{"compound": "yttrium gallium aluminum oxide (Y2GaAlO6)", "space_group": "Cm, #8", "method": "SevenNet-l3i5+D3(BJ) (machine-learned potential)", "unit-cell volume (20 atoms) [Å³]": 243.7}